| formula | symmetry | method | result |
|---|---|---|---|
| Sr2Ag2AsBi | P-6m2 | GGA-PBE | cell volume 169.9 Å³; number of atoms in the cell 6 |
| CsNaBe<sub>2</sub>F<sub>6</sub> | #139 | r²SCAN | cell volume (40 atoms) 624.8 Å³; volume per atom 15.62 Å³ |
| La<sub>2</sub>Ru<sub>3</sub>CoPb<sub>4</sub> | #115 | r²SCAN | cell volume 233.1 Å³; number of formula units Z 1 |
| Ti<sub>5</sub>Pt<sub>4</sub>Zn | #123 | r²SCAN | cell volume (Z = 1) 153.9 Å³ |